Simulation summary

Task: estimate the r2SCAN result for Ca2Pd4SbAs3 (P-4m2).
Answer: unscreened plasma frequency 3.95 eV, √⟨v_F²⟩ 5.53 ×10⁵ m/s, resistivity–mean free path product (ρλ) 18.0 ×10⁻¹⁶ Ω m², lowest free-carrier plasma energy 3.93 eV, maximum Drude plasma frequency 3.97 eV and product of bulk resistivity and mean free path (ρ_0λ) along the optimal axis 17.5 ×10⁻¹⁶ Ω m²

Task: estimate the r2SCAN result for monoclinic Zr3Fe2Ga4 (C2/m, #12).
Answer: mean net atomic charge of Zr from Bader analysis 1.39 e, mean net atomic charge of Fe from Bader analysis -0.39 e and mean net atomic charge of Ga from Bader analysis -0.85 e

Q: What does DD-RSH-CAM+SOC give for rhombohedral barium hexafluorostannate (BaSnF6) (R-3m, #166) (+2% uniaxial strain along [11-20], other dimensions held)?
A: The calculated VBM–CBM gap is 11.86 eV.

Q: What does HSE06 + spin-orbit coupling give for InAs0.4375P0.5625/InAs0.625P0.375 on InP(001)?
A: The conduction-band offset (InAs0.625P0.375 minus InAs0.4375P0.5625) is -0.087 eV, the valence-band offset (InAs0.4375P0.5625 minus InAs0.625P0.375) is -0.112 eV, the calculated E_g(InAs0.4375P0.5625) is 0.896 eV and the calculated E_g(InAs0.625P0.375) is 0.697 eV.

Q: What does r²SCAN shifted to the HSE06 gap give for monoclinic Rb2K2OsO4 (C2/m, #12)?
A: The n_∞ is 1.86, the high-frequency dielectric constant is 3.46, the n(589 nm) is 1.94, the birefringence Δn at long wavelengths is 0.184, the birefringence at a wavelength of 589 nm is 0.221 and the threshold energy for direct absorption of 1 per micrometer is 2.23 eV.

Task: estimate the AMSET without the carriers' screening of phonons (r²SCAN's bands fitted to HSE06's, with spin-orbit coupling) result for petzite (Ag3AuTe2).
Answer: AMSET thermopower at 600 K for 10¹⁹ cm⁻³ hole doping 391 μV K⁻¹, inverse hole lifetime due to polar phonons in the impurity-free crystal at 600 K 93.8 per ps and polar optical phonon (POP) fraction of intrinsic hole scattering at 600 K 82 %

Q: What does r²SCAN + spin-orbit coupling give for monoclinic BiSb3S6 (P21/m, #11) (remark: The undoped crystal's own electrons and holes change the coefficient by 10 μV/K or more up to 10¹⁹ per cm³ at 900 K, and the second set's often at heavier doping and lower temperature too. Those values hang on the gap, and on giving electrons and holes the same relaxation time. r2SCAN usually makes a gap too narrow. HSE06 gives these bands a gap of 1.24 eV)?
A: The intrinsic charge-carrier density (n_i, 600 K) is 1.8e+16 cm⁻³ and the intrinsic charge-carrier density (n_i, 900 K) is 5.9e+17 cm⁻³.

Q: What does r²SCAN+U give for Ag2CoFeO4 (R-3m) (gap: HSE06, wavelength: 193, thickness: 500)?
A: The calculated Kane energy E_P of the lowest direct interband transition is 0.03 eV.